According to a thermal average over PBEsol's bands (fitted to HSE06's, with spin-orbit coupling), Sr2SiSe2S2 (No. 40) has an n-type conductivity effective mass from HSE06 bands of 0.717 m₀ and a hole transport effective mass m*σ from HSE06 bands of 1.303 m₀.
According to a thermal average over PBEsol's bands (fitted to HSE06's, with spin-orbit coupling), ordered In0.5Al0.5Sb (No. 122) (carriers: electrons) has an n-type conductivity effective mass from HSE06 bands of 0.080 m₀.
At the a thermal average over PBEsol's bands (fitted to HSE06's) level, LiErCl4 (P2/c) shows an n-type conductivity effective mass from HSE06 bands of 1.566 m₀.